[r2SCAN+U+rVV10] VReF6 (R-3, No. 148): unit cell volume (hexagonal axes) = 309.1 Å³, number of atoms in the cell = 24
[r2SCAN] chromium diarsenide (Cmc21, No. 36): unit cell volume (12 atoms) = 183.7 Å³